| formula | space group | functional | remark | result |
|---|---|---|---|---|
| BaCu₄As₂ | #166 | r2SCAN | - | unit cell volume (hexagonal axes, Z = 3) 375.5 Å³; volume per atom 17.88 Å³ |
| rucklidgeite (PbBi₂Te₄) | - | vdW-DF-cx | - | unit cell volume (hexagonal axes) 708.1 Å³; number of atoms in the cell 21; volume per atom 33.72 Å³ |
| KBaCoH₆ | #216 | r2SCAN | - | volume of the unit cell (36 atoms) 477.0 Å³; volume per atom 13.25 Å³ |
| Sr₂Mg₂SiGe | #26 | r2SCAN | - | conventional cell volume 306.9 Å³; number of formula units Z 2 |
| Zr₃WN₄ | #25 | r2SCAN | - | cell volume V 91.50 Å³; number of atoms in the cell 8; volume per atom 11.44 Å³ |
| ZnAl₂S₄ | #82 | r2SCAN | - | volume of the conventional unit cell (14 atoms) 292.0 Å³ |
| UIrAl | #189 | r2SCAN | - | volume of the conventional unit cell 170.7 Å³; number of atoms in the cell 9; volume per atom 18.97 Å³ |
| Li2Mg4GeAs2 | P-3m1 | r2SCAN | - | conventional cell volume 367.0 Å³; number of formula units Z 2 |
| Hf₃Sn | #223 | r2SCAN | - | unit cell volume (Z = 2) 172.1 Å³; volume per atom 21.51 Å³ |
| BaLaCrTiO₆ | #51 | r2SCAN+U | - | volume of the unit cell 488.4 Å³; number of formula units Z 4 |
| Pt₅Cu | #38 | MEAM (force field) | - | cell volume 175.8 Å³; number of formula units Z 2 |
| ScYAlN₃ | #156 | r2SCAN | - | cell volume 85.88 Å³; number of formula units Z 1 |
| Au₃Al₃Se₅S | #8 | r2SCAN+SOC | - | cell volume 534.0 Å³; number of formula units Z 2 |
| BaAuInO4 | P21/m | r2SCAN | - | unit cell volume 457.8 Å³; number of atoms in the cell 28 |
| NaSc2ZrO2N2 | R-3m | r2SCAN+rVV10 | - | conventional cell volume (hexagonal axes) 278.9 Å³; number of atoms in the cell 24 |
| Ba₂WPN₅ | #6 | r2SCAN | - | volume of the unit cell (18 atoms) 341.5 Å³; volume per atom 18.97 Å³ |
| ZrNbInC | P-3m1 | r2SCAN | - | unit-cell volume (8 atoms) 136.5 Å³; volume per atom 17.06 Å³ |
| Pd₅PbSb | #123 | PET-OMAD-S (machine-learned potential) | - | volume of the conventional unit cell (7 atoms) 122.2 Å³ |
| Sn4PbGeS6 | C2/m | r2SCAN | - | unit cell volume 592.0 Å³; number of formula units Z 2; volume per atom 24.67 Å³ |
| MgInPt₂Zn₂ | #44 | PET-MAD-S 1.6 (machine-learned potential) | - | cell volume V 197.3 Å³; number of atoms in the cell 12; volume per atom 16.44 Å³ |
| BaMnRhO₆ | #149 | r2SCAN | - | volume of the unit cell (Z = 1) 128.1 Å³ |
| CsNaHgSe₂ | #119 | PBEsol | - | unit-cell volume (10 atoms) 295.7 Å³ |
| CsRbBr2 | P4/mmm | r2SCAN+rVV10 | - | volume of the unit cell 145.0 Å³; number of atoms in the cell 4 |
| magnesiochromite (MgCr₂O₄) | - | CHGNet 0.3.0 (machine-learned potential) | not the ground state | volume of the conventional unit cell (56 atoms) 611.6 Å³ |
| Zr2Ti2Si3GeTe4 | Fmm2 | PET-MAD-S 1.6 (machine-learned potential) | doubtful: it relaxed to a cell whose proportions differ from the given one's by over 8% | volume of the conventional unit cell 1067 Å³; number of atoms in the cell 48 |
| Ta₆HfRu | #139 | PBEsol | - | volume of the conventional unit cell (Z = 2) 276.1 Å³ |
| Sr₃TiO₅ | #140 | r2SCAN | - | unit cell volume (36 atoms) 544.7 Å³ |
| Cs₂NaNbSe₄ | #121 | LDA | - | unit-cell volume (16 atoms) 508.4 Å³ |
| HfAg₃ | #221 | PBEsol | - | unit cell volume (4 atoms) 72.21 Å³ |
| ScPd₆In₈ | #148 | r2SCAN | - | unit cell volume (hexagonal axes) 899.5 Å³; number of atoms in the cell 45; volume per atom 19.99 Å³ |
| In₂Bi₂Te₅ | #164 | r2SCAN+D4 | - | volume of the unit cell (9 atoms) 295.0 Å³; volume per atom 32.78 Å³ |
| SrLaPTe | #59 | HSE06+D3 | - | volume of the conventional unit cell (8 atoms) 244.0 Å³ |